Calculations on PrO in Fm-3m with r2SCAN meta-GGA (remark: 4f moments left out) yield a net moment of 0.00 μB/formula unit.
With r2SCAN meta-GGA, we obtain for BaNiHfS3 (barium nickel hafnium sulfide) in P21/m a net moment of 0.09 μB/formula unit.
Calculations on the Fe-Rh-Al compound FeRh3Al2 in P4/mmm with DFT (PBEsol) yield a net moment of 4.02 μB/formula unit.
With r2SCAN meta-GGA, we obtain for Ni3B (nickel boride) in Pnma a net moment of 0.00 μB/formula unit.
With r2SCAN meta-GGA, we obtain for Ge7SiO16 in Pmmm a net moment of 0.00 μB/formula unit.
Calculations on Li3Ba3CaLuHfO9 in C2221 with r2SCAN meta-GGA yield a net moment of 0.00 μB/formula unit.
Calculations on the Mo-Co compound Mo8Co in I4/mmm with optB88-vdW (remark: another spin order may be lower) yield a net moment of 2.25 μB/formula unit.
Calculations on Cu4Fe2O5 (copper iron oxide) in C2 with HSE06 hybrid DFT yield a net moment of 0.00 μB/formula unit.
Calculations on AgCO2F2 in P21/c with r2SCAN meta-GGA yield a net moment of 0.00 μB/formula unit.
Calculations on Ca(ClO2)2 in Ccce with r2SCAN meta-GGA yield a net moment of 0.00 μB/formula unit.
Calculations on the Sr-Ce-Hg compound Sr3CeHg4 in Im-3m with DFT-LDA (remark: another spin order may be lower) yield a net moment of 1.04 μB/formula unit.
With r2SCAN meta-GGA, we obtain for CuAl3Sb2Se2 in P-4m2 a net moment of 0.00 μB/formula unit.
Calculations on Ti3Pd2CuO in Fd-3m with r2SCAN meta-GGA yield a net moment of 0.00 μB/formula unit.
Calculations on the Fe-Ir compound FeIr3 in P63/mmc with r2SCAN meta-GGA yield a net moment of 0.00 μB/formula unit.
Calculations on CuMoSBr in P63/m with r2SCAN meta-GGA yield a net moment of 0.00 μB/formula unit.
Calculations on In3SbS6 in P21/m with HSEsol yield a net moment of 0.00 μB/formula unit.
With DFT-LDA, we obtain for the Fe-Co-Mn-Ni compound FeCoMnNi in P4mm a net moment of 8.48 μB/formula unit.
With r2SCAN+U, we obtain for CaMnSi2O6 in C2/c a net moment of 0.00 μB/formula unit.
Calculations on LuMoC2 (lutetium molybdenum carbide) in P63/mmc with r2SCAN meta-GGA yield a net moment of 0.00 μB/formula unit.
Calculations on HoCr6Ge4C in R-3m with r2SCAN meta-GGA (remark: 4f moments left out) yield a net moment of 5.8 μB/formula unit.
Calculations on the Y-Ir compound Y4Ir3 in I4/mmm with r2SCAN meta-GGA (remark: the magnetic order is undecided) yield a net moment of 0.00 μB/formula unit.
With WC, we obtain for the Co-Cu compound CoCu in P2/m (remark: another spin order may be lower) a net moment of 1.55 μB/formula unit.
With r2SCAN meta-GGA, we obtain for BaSr2In6O12 in P-6 a net moment of 0.00 μB/formula unit.
With r2SCAN meta-GGA, we obtain for Al2C (aluminum carbide) in P21/m a net moment of 0.00 μB/formula unit.
Calculations on MnCrRh2O6 (manganese chromium rhodium oxide) in P1 with r2SCAN+U yield a net moment of 0.00 μB/formula unit.
With DFT (PBE), we obtain for Rb2KNaTe4 in P-6m2 a net moment of 0.00 μB/formula unit.
Calculations on BaMgRu2O8 (barium magnesium ruthenium oxide) in P-3 with r2SCAN meta-GGA yield a net moment of 0.00 μB/formula unit.
Calculations on ErCoSi2 in Cmcm with rVV10+U (remark: other calculations of this phase find no net moment) yield a net moment of 3.05 μB/formula unit.
With HSE06 hybrid DFT, we obtain for β-TaON a net moment of 0.00 μB/formula unit.
With r2SCAN-L, we obtain for Ba2ScFeO6 (barium scandium iron oxide) in Fm-3m (remark: not the ground state) a net moment of 3.0 μB/formula unit.
Calculations on CsLaCdTe3 (cesium lanthanum cadmium telluride) in Cmcm with r2SCAN meta-GGA yield a net moment of 0.00 μB/formula unit.
Calculations on Ca2AlCrF10 (calcium aluminum chromium fluoride) in P-1 with DFT (PBEsol) (remark: another spin order may be lower) yield a net moment of 3.00 μB/formula unit.